Task: estimate the r2SCAN result for Mn$_7$Ni$_4$Al$_5$ (P-43m).
Answer: conventional cell volume 206.4 Å³, number of formula units Z 1 and volume per atom 12.90 Å³

Q: What does PBEsol give for MgHgZnS$_3$ (Imm2)?
A: The conventional cell volume (12 atoms) is 267.8 Å³.